## BaGeSi in P-6m2, no. 187
DFT-HSE06 results
calculated band gap: 0.00 eV

## C18H14F2N2Si in P-1, no. 2
DFT-HSE06 results
calculated band gap: 2.94 eV

## LiYNiSi in F-43m, no. 216, constrained to the LiYPdSi lattice
DFT-PBEsol results
calculated band gap: 0.53 eV

## NiPdAg2O4 in P2/m, no. 10, (001) biaxial strain, ε = -1%
PBE0 results
calculated band gap: 2.25 eV